Simulation summary

compound & symmetry & method & mean interband ε″ (800–2500 nm) \\
\hline
Hg2GaCl & P21/m & r²SCAN+rVV10 & 7.4 \\
Sr₂Zn₃GaSn₄ & P-4m2 & r²SCAN & 17 \\